DFT results

r²SCAN gives trigonal hafnium rhodium phosphide (HfRh2P2) (space group No. 164) a G-modulus of 75.3 GPa, a Young's modulus of 200 GPa, a Poisson ratio of 0.33, a density of 9.55 g/cm^3, a bulk modulus (K) of 192 GPa and a universal anisotropy of 0.18.
r²SCAN predicts that monoclinic Sc-Ni-Al compound Sc3Ni4Al2 (space group No. 12) has a G-modulus of 42.6 GPa, a Young's modulus of 113 GPa, a Poisson ratio of 0.33, a density of 5.04 g/cm^3, a bulk modulus (K) of 102 GPa and a universal anisotropy of 0.96.